## PtNi (R-3m, No. 166)
DFT-PBE results
cell volume V (hexagonal axes): 81.48 Å³
number of atoms in the cell: 6

## GeSi5 (R32, No. 155)
DFT-HSE06 results
cell volume V (hexagonal axes, Z = 6): 738.4 Å³
volume per atom: 20.51 Å³

## NiCoSi2 (Pmc2_1, No. 26)
DFT-PBE results
cell volume V (8 atoms): 95.93 Å³
volume per atom: 11.99 Å³

## Pb3PtBa (I4mm, No. 107)
BEEF-vdW results
cell volume V (Z = 2): 319.7 Å³